Simulation summary

Crystal	Symmetry	System	observed	Method	Lattice heat conductivity [W/(m K)]	Phonon thermal conductivity of the isotopically pure crystal [W/(m K)]	Polycrystalline lattice thermal conductivity (100 nm grain size) [W/(m K)]	Thermal diffusivity due to phonons [mm²/s]	C_V [MJ/(m³ K)]	Mode-heat-capacity-weighted average anharmonic linewidth as a percentage of frequency
orthorhombic iron monosulfide (FeS)	Cmme, No. 67	at 300 kelvin	FeS (phase not stated): thermal conductivity = 1.05 W/(m K)	r2SCAN+rVV10	15	15	8.6	7.3	2.01	0.82